First-principles data

| crystal | space group | system | method | remark | result |
|---|---|---|---|---|---|
| MgSiAsP | Cc | electron carriers | HSE06+SOC | - | S at carrier concentration 1e+18 cm⁻³ and T = 600 K -450 μV/K; S at carrier concentration 1e+19 cm⁻³ and T = 600 K -257 μV/K; S at carrier concentration 1e+20 cm⁻³ and T = 600 K -106 μV/K |
| AlZr<sub>4</sub>N<sub>3</sub> | P6<sub>3</sub>/mmc | - | DFT-r2SCAN | metallic, and in good metals electrons carry most of the heat | κ<sub>el</sub> at 300 K from the Wiedemann–Franz relation 12 W/mK; bulk-to-shear modulus ratio 1.55; longitudinal sound velocity 7.47 km/s; shear-wave speed c<sub>s</sub> 4.40 km/s; Debye velocity 4.88 km/s; θ<sub>Debye</sub> 599 K; κ<sub>ph</sub>,min 1.5 W/mK |
| O3-LiMoO<sub>2</sub>(10-10) | - | 6.4 Å slab | BEEF-vdW | - | electronic density of states near the Fermi level (within about 0.2 eV) 0.392 states/eV per atom |
| hafnium nitride bromide | Pmmn | - | r²SCAN+rVV10 | - | d<sub>NN</sub>(Hf–N) 2.12 Å; d<sub>NN</sub>(Hf–Br) 2.73 Å |